Simulation summary

Compound	Space group	Theory	Result
Ca3Au8	Im-3m	DFT-LDA	unit cell volume (44 atoms) 920.7 Å³
rutile TiO2	-	vdW-DF-cx	unit cell volume (Z = 2) 62.63 Å³
CuCdAlO3	P3m1	MACE-MPA-0 (machine-learned potential)	unit cell volume (Z = 1) 65.57 Å³
ZrSn3TeSe7	Pm	rVV10	unit cell volume 336.0 Å³; number of formula units Z 1
CaCdPH	R-3m	r²SCAN	unit cell volume (hexagonal axes) 452.5 Å³; number of formula units Z 6
Sr2Cu2SiGe5	Amm2	r²SCAN	unit cell volume 391.7 Å³; number of formula units Z 2
RbIn4I5	P4/mmm	r2SCAN+rVV10	unit cell volume 373.0 Å³; number of atoms in the cell 10
GaAlP2	P-4m2	AM05	unit cell volume 81.38 Å³; number of atoms in the cell 4